Calculated properties

Mg3O6Te in R3, No. 146
functional: r2SCAN
E_ST (hole): 0.979 eV
hole polaron level above the VBM: 2.37 eV